melt-quenched amorphous In–Ga–Zn–O (14.3 at.% In, 14.3 at.% Ga, 14.3 at.% Zn and 57.1 at.% O), V_In by HSE06 (remark: this method failed its lab check; a learned potential made the glass) -> standard deviation of the (-1/-2) charge transition level above the VBM across sites 0.27 eV, standard deviation of the (-2/-3) charge transition level above the VBM across sites 0.15 eV, standard deviation of the (-1/-3) charge transition level above the VBM across sites 0.16 eV
amorphous Si2N2O, Ir on Si's site by HSE06 (remark: this method failed its lab check in oxides; a learned potential made the glass) -> standard deviation of the (+1/0) charge transition level above the VBM across sites 0.34 eV, standard deviation of the (0/-1) charge transition level above the VBM across sites 0.50 eV, standard deviation of the (-1/-2) charge transition level above the VBM across sites 0.70 eV
amorphous Y2O3, Nb on Y's site by HSE06 (remark: this method failed its lab check; a learned potential made the glass) -> standard deviation of the (+2/+1) charge transition level above the VBM across sites 0.25 eV, standard deviation of the (+1/0) charge transition level above the VBM across sites 0.27 eV, standard deviation of the (0/-1) charge transition level above the VBM across sites 0.20 eV, standard deviation of the (+1/-1) charge transition level above the VBM across sites 0.19 eV
melt-quenched amorphous Zr–Al–O (18.2 at.% Zr, 18.2 at.% Al and 63.6 at.% O), Ce_Zr by HSE06 (remark: this method failed its lab check; a learned potential made the glass; the carrier often lies away from the defect) -> standard deviation of the (+1/0) charge transition level above the VBM across sites 0.24 eV